Simulation summary

According to r²SCAN+D3(BJ), HfPtO4 [C2/m] has a direction-averaged hole mass mh (harmonic mean) of 1.615 mₑ and an E − E(I41md) of 178.3 meV per atom. At the r²SCAN+rVV10 shifted to the HSE06 gap level, C14H14O7Zn [P2_1] shows a n (E ∥ b, λ = 589 nm) of 1.62, an index of refraction at 589 nm approximately perpendicular to the bc-plane of 1.81 and a refractive index at 4° from [001] at a wavelength of 589 nm of 2.09. According to the study of a defect (r²SCAN+rVV10, against HSE06's band edges), Mg_i in InSiTe3 [P-31m] has a defect formation energy at mid-gap under the most favorable growth conditions of 0.50 eV and a formation energy of the interstitial with the Fermi level at midgap, referenced to the pure element of -1.29 eV. At the DD-RSH-CAM level, interstitial H in orthorhombic CaZrO3 [Pnma] shows a transition level ε(1+/1−) measured from the VBM of 5.28 eV and a transition level ε(1+/1−) measured down from the CBM of 1.74 eV.